Computed values

We ran r2SCAN on Li4HfRuO6 (C2) and found that its energy above hull is 34 meV/atom, its cohesive energy is 5.33 eV/atom, its density is 5.88 g/cm³ and its formation energy with spin-orbit coupling is -2.328 eV/atom.
When PuBe2RbCl8 (R-3, No. 148) is calculated with r²SCAN+U, the nearest neighbours (Be–Cl) is 1.93 Å, the nearest neighbours (Pu–Cl) is 2.75 Å and the nearest neighbours (Rb–Cl) is 3.61 Å.
When Sr6Sn2NF (Fm-3m) is calculated with r²SCAN+rVV10, the bulk modulus is 43 GPa.
We ran r2SCAN on ScCsO2 (P63/mmc, No. 194) and found that its lowest optical phonon at the zone centre (negative if imaginary) is 49.23 cm⁻¹.
We ran r2SCAN on VAgO3 (P21/m, No. 11) and found that its electron mass (along b) is 1.1 m_e, its electron mass (along a) is 1.3 m_e and its electron mass (normal to the ab plane) is 3.9 m_e.
When Y6NSe3S2 (C2/m) is calculated with r2SCAN, the energy of formation is -2.07 eV/atom.
We ran r2SCAN on a randomly substituted solid solution of Be0.75Mn0.25Se (F-43m, No. 216) and found that its volume is 19.0 Å³/atom.
We ran r2SCAN on Zn4In2Ga5 (C2/m) and found that its states at the Fermi level per eV per atom of its element (Zn 3d) is 0.013, its states at the Fermi level per eV per atom of its element (In 5s) is 0.075, its states at the Fermi level per eV per atom of its element (In 5p) is 0.34, its states at the Fermi level per eV per atom of its element (Ga 4s) is 0.090 and its states at the Fermi level per eV per atom of its element (Ga 4p) is 0.39.
When BeCdGe2As4 (I-4) is calculated with r2SCAN (remark: signs depend on the cell's orientation), the second-harmonic coefficient (d14) is -159 pm/V and the second-harmonic coefficient (d31) is -33.2 pm/V.
When Cs2B12Br12 (R-3, No. 148) is calculated with HSE06, the computed band gap is 3.88 eV.
When Ca3C3Se (P1, No. 1) is calculated with r2SCAN, the bulk modulus is 57 GPa.
When B46C13 (P1) is calculated with r2SCAN, the volume is 7.1 Å³/atom.
When MnPd3Pt (Cmcm) is calculated with r2SCAN, the nearest neighbours (Mn–Pd) is 2.52 Å, the nearest neighbours (Mn–Pt) is 2.55 Å and the nearest neighbours (Pd–Pd) is 2.68 Å.
When Zn2MnPuO6 (C2/c) is calculated with r²SCAN+U, the electrons per atom (filled shells, Zn 3d) is 9.9, the band centre from the valence band top (filled shells, Zn 3d) is -5.07 eV, the electrons per atom (filled shells, Mn 3d) is 4.9, the band centre from the valence band top (filled shells, Mn 3d) is -3.90 eV, the electrons per atom (filled shells, Pu 6d) is 1.5 and the band centre from the valence band top (filled shells, Pu 6d) is -4.20 eV.
We ran r2SCAN on Cr4HfC5 (P63/mmc, No. 194) and found that its shear modulus is 207 GPa and its Young's modulus is 511 GPa.
We ran r2SCAN on Be3Nb3B (Fd-3m, No. 227) and found that its shear modulus is 67 GPa and its Young's modulus is 176 GPa.
When nitrogen at the oxygen position (N(O)) in ZnSeO3 (Pnma, No. 62) (crystallographic site 8d, x/a = 0.19, y/b = 0.08, z/c = 0.37) is calculated with r²SCAN with HSE06 band edges, the emission width at 300 K (electron capture at charge 0) is 0.64 eV.
We ran r²SCAN with spin–orbit coupling on electrons in AgRh(SO4)2 (C2/m) and found that its Seebeck coefficient at 900 K (doping 1e+18 per cm³) is -798 μV/K, its Seebeck coefficient at 900 K (doping 1e+19 per cm³) is -605 μV/K, its Seebeck coefficient at 900 K (doping 1e+20 per cm³) is -406 μV/K and its Seebeck coefficient at 900 K (doping 1e+21 per cm³) is -207 μV/K.
We ran PBEsol+SOC on a film with its surfaces parallel to the (001) planes of AlGaSc (slab thickness of about 8 Å, surface indexed in the ordered cell) and found that its density of states within about 0.2 eV of the Fermi level is 0.637 states/eV per atom.
We ran r2SCAN on HfCrLiS4 (Imma, No. 74) and found that its electron density of states mass is 0.81 m_e, its effective density of conduction states at 300 K is 1.8e+19 per cm³, its distance to the next conduction band of its spin is 0.06 eV, its hole mass is 2.2 m_e, its hole density of states mass is 5.2 m_e and its effective density of valence states at 300 K is 3e+20 per cm³.
We ran r²SCAN+rVV10 on RhSbSe (P213, No. 198) and found that its bulk modulus is 128 GPa.
When UCa2K3Te6 (C2/m, No. 12) is calculated with r²SCAN+rVV10, the energy above hull is 0.0 meV/atom, the cohesive energy is 3.78 eV/atom, the density is 4.65 g/cm³ and the formation energy with spin-orbit coupling is -1.440 eV/atom.
When nitrogen at the antimony position (N(Sb)) in Al2Sr5Sb6 (Pnma, No. 62) (Wyckoff position 8d at (0.17, 0.56, 0.17), chemical potential limit that minimizes the defect formation energy) is calculated with r²SCAN+rVV10 with HSE06 band edges, the formation energy with Fermi level at valence band top (charge 0) is 2.88 eV, the formation energy with Fermi level at valence band top (charge -1) is 4.23 eV and the formation energy with Fermi level at valence band top (charge -2) is 5.70 eV.
When K2ClF6 (C2/m, No. 12) is calculated with r2SCAN, the energy above hull is 38 meV/atom, the cohesive energy is 2.61 eV/atom and the density is 2.81 g/cm³.
When RuNiLaP2 (I-4m2, No. 119) is calculated with r2SCAN, the electrons per atom (filled shells, La 5d) is 2.2, the band centre from the Fermi level (filled shells, La 5d) is -2.85 eV, the electrons per atom (filled shells, La 4f) is 0.2, the band centre from the Fermi level (filled shells, La 4f) is -1.91 eV, the electrons per atom (filled shells, Ni 3d) is 8.8 and the band centre from the Fermi level (filled shells, Ni 3d) is -2.69 eV.
We ran r²SCAN with spin–orbit coupling on p-type transport in AuAgO2 (P21/c, No. 14) (remark: The undoped crystal's own electrons and holes change the coefficient by 10 μV/K or more up to 10¹⁹ per cm³ at 900 K, and the second set's often at heavier doping and lower temperature too. Those values, of which some even have their sign reversed, hang on the gap, and on giving electrons and holes the same relaxation time. r2SCAN usually makes a gap too narrow. HSE06 gives these bands a gap of 1.85 eV) and found that its Seebeck coefficient at 900 K (doping 1e+18 per cm³) is -20 μV/K, its Seebeck coefficient at 900 K (doping 1e+19 per cm³) is 492 μV/K, its Seebeck coefficient at 900 K (doping 1e+20 per cm³) is 364 μV/K and its Seebeck coefficient at 900 K (doping 1e+21 per cm³) is 193 μV/K.
When SnPt5Si(112) surface (P4/mmm, No. 123) (2 Pt termination above PtSnSi) is calculated with r2SCAN, the surface energy is 1.60 J/m2.
When Sr2OTe (P4/nmm) is calculated with OFR2, the computed smallest direct gap is 2.076 eV.
When B11 AgTi (+2.4% [110] uniaxial strain) is calculated with HSE06, the lowest optical phonon at the zone centre (negative if imaginary) is 84.54 cm⁻¹.
When ZnTc16Zr4Sc3 (P3m1, No. 156) is calculated with r2SCAN, the energy above competing phases is 34 meV/atom and the states at Fermi level is 1.02 per eV per atom.
When Nb3ScBi6O18 (P1, No. 1) is calculated with r²SCAN shifted to the HSE06 gap, the refractive index at 589 nm (at 33° from c) is 2.35, the refractive index at 589 nm (at 32° from b) is 2.38 and the refractive index at 589 nm (at 8° from a) is 2.42.
When crystalline Pd3W on amorphous HfO2 with 7 O/nm² between them is calculated with r²SCAN with HSE06 band edges (remark: a learned potential made the glass; doubtful), the hole barrier is 1.866 eV.